DFT results

Compound & Space group & System & Functional & Remark & Result \\
\hline
MnP-type NiSi & Pnma & dilute Ge solute & DFT (r2SCAN) & it replaces Si; with a chemical potential of -0.31 eV for the replaced atom & solution energy E$_{sol}$ (elemental solute reference) 0.21 eV \\
Hf2C & P-3m1 & on the lattice of Nb2C & DFT-PBEsol & - & density of electronic states g(E) within roughly 0.2 eV on either side of the Fermi level 0.525 states/eV per atom; average Fermi velocity 3.496 10⁵ m/s \\